DFT results

* orthorhombic NaGdTi₂O₆ (space group Pmn2₁, No. 31): r²SCAN volume of the unit cell (20 atoms) 222.4 Å³, volume per atom 11.12 Å³
* orthorhombic LaPdZn₂Si (space group Imm2, No. 44): HSEsol conventional cell volume 184.7 Å³, number of formula units Z 2, volume per atom 18.47 Å³
* HfTiGa4Al6 (space group I-42m): r2SCAN+D3(BJ)-ATM unit cell volume 407.5 Å³, number of atoms in the cell 24
* cubic TiAl (space group Fd3̄m, No. 227): r2SCAN+D3(BJ)-ATM unit cell volume (Z = 8) 258.2 Å³